Computed values

Crystal & Space group & Case & Method & Longest Si bond length in the first coordination shell [Å] & Mean transverse strain ε_trans [%] \\
\hline
HfTi3Si2Ge2 & Pm & +0.5% uniaxial strain along [001] & r²SCAN & 2.789 & -0.136 \\